First-principles data

r²SCAN gives alpha′-aluminum hydride an effective hole mass parallel to b of 0.58 m0, a hole effective mass along a of 1.4 m0 and a hole effective mass along the c axis of 2.8 m0.
r²SCAN gives potassium metaborate in R-3c a hole eff. mass (ab plane) of 2.6 m0 and a hole effective mass along the c axis of 18 m0.
r²SCAN predicts that Na3PtIn3O8 in R-3m has a hole eff. mass (ab plane) of 2.5 m0.
r²SCAN gives Ca3MoO6 in P21/c a hole effective mass at 6° from the c* axis of 3.0 m0, an effective hole mass parallel to b of 8.5 m0 and a m* of holes at 6° from the a-axis of 12 m0.